DFT-r2SCAN predicts that tetragonal SrZn2WN4 (space group I-42m) has a Frohlich constant for electrons of 1.17, a binding energy of the electron polaron of 71 meV, a polaron effective mass m*p (electron) of 0.88 m_e, a hole polaron coupling constant (Froehlich alpha) of 1.54, a stabilisation energy of the hole polaron of 91 meV and an averaged LO-phonon energy ELO of 59 meV.

r²SCAN+rVV10 gives monoclinic MnVTe3 (space group P21/m) a bulk modulus B0 of 47 GPa.

DFT-r2SCAN predicts that tetragonal MnPd2Ag (space group P4/mmm) has a density of states at the Fermi level of 0.31 per eV per atom.

r²SCAN+rVV10 gives tetragonal ordered TlI0.5Cl0.5 (space group I-4m2) a volume of 34.1 Å³/atom.

r²SCAN+rVV10 gives orthorhombic Cs2MnSe3 (space group Cmcm) a density of states at the Fermi level of 0.093 per eV per atom.

DFT-r2SCAN predicts that orthorhombic YPd3Au4 (space group Immm) (remark: metallic, and in good metals electrons carry most of the heat) has a Pugh's ratio B/G of 3.91, a longitudinal sound velocity of 3.68 km/s, a shear wave velocity of 1.61 km/s, an average acoustic velocity of 1.82 km/s, a Debye temperature of 209 K and a minimum lattice thermal conductivity of 0.57 W m⁻¹ K⁻¹.

DFT-r2SCAN predicts that monoclinic Sr3Ir2Ga4 (space group C2/m) has an interband ε2 at 0.5 eV of 55, an interband ε2 at 0.75 eV of 33, an interband ε2 at 1 eV of 28, an interband ε2 at 1.25 eV of 23, an interband ε2 at 1.5 eV of 19 and an interband ε2 at 2 eV of 18.

DFT-HSE06 predicts that Ba2InGaO5 (space group Cm) (+1% biaxial strain in the (001) plane) has a computed band gap of 3.40 eV.

r²SCAN with HSE06 band edges predicts that interstitial H in MgZn2Se3 (space group Cc) (in the growth that favours it most) has an E_form (EF at midgap) of 2.00 eV.

r²SCAN+U predicts that quadruple perovskite HoCu3Fe4O12 (remark: 4f levels left out) has an energy above the convex hull of 28 meV atom⁻¹, a mass density of 6.43 g cm⁻³ and a non-4f contribution to the total magnetic moment of 0.00 μB per formula unit.

DFT-r2SCAN predicts that monoclinic Zr6CS3 (space group P21/c) has a nearest-neighbour Zr–C distance of 2.28 angstrom and a nearest-neighbour Zr–S distance of 2.54 angstrom.

rMS-RPBEl gives trigonal HfVSe2S2 (space group P-3m1) (2 + 2 superlattice) a net magnetic moment μ of 0.19 μB/atom.